First-principles data

U2H2Br3Cl in P3m1 by r2SCAN+rVV10 -> energy above the ground-state hull 4 meV atom⁻¹, E_coh 4.26 eV per atom, mass density 6.71 g/cm3, DFT+SOC formation energy -1.419 eV per atom
downeyite (SeO₂), (201) surface, O termination above Se, from the bulk band edges by DFT-HSE06 -> E_vac − E_VBM 8.38 eV
orthorhombic NiSbTe in Pmn2₁, (001) surface, Sb termination above Ni and, on the other side, Te termination above Ni by DFT-r2SCAN -> mean surface excess energy per unit area 0.50 J/m2, tensile surface stress averaged over both faces and all in-plane directions 1.9 N/m
monoclinic Tl₂HgUBr₈ in P2/m by r2SCAN+U -> calculated minimum direct band gap 1.54 eV, calculated Eg (with SOC) 1.48 eV
tetragonal KYbBi in P4/nmm by r2SCAN+rVV10 shifted to the HSE06 gap -> ordinary refractive index at 589 nm 2.82, index of refraction for c-polarized light (589 nm) 2.65
tetragonal ScCu₂Ga₂ in P4/nmm by DFT-r2SCAN -> dNN(Cu–Ga) 2.30 angstrom, dNN(Sc–Cu) 2.96 angstrom
Co₂FeAl₀.₅Si₀.₅ in Fm3̄m, random alloy by DFT-r2SCAN -> ΔHf -0.43 eV per atom
TiSi3C4 in R3m by r2SCAN+rVV10 -> electron band mass 0.85 m_e